{"formula": "TlGeSbBr₆", "sg": "P312", "xc": "PET-OMat-S (machine-learned potential)", "lowest ω_opt(Γ) (< 0 if imaginary) [cm-1]": -33.00}
{"formula": "Fe₄Sb₅O₁₃", "sg": "P1̄", "xc": "DFT-PBEsol", "remark": "not the ground state", "lowest ω_opt(Γ) (< 0 if imaginary) [cm-1]": -28.25}
{"formula": "monoclinic Ga₂S₃", "case": "-0.5% [010] uniaxial strain", "xc": "PET-OMat-S (machine-learned potential)", "lowest ω_opt(Γ) (< 0 if imaginary) [cm-1]": 75.56}
{"formula": "AlB2", "sg": "P6/mmm", "xc": "vdW-DF3-opt1", "lowest ω_opt(Γ) (< 0 if imaginary) [cm-1]": 283.1}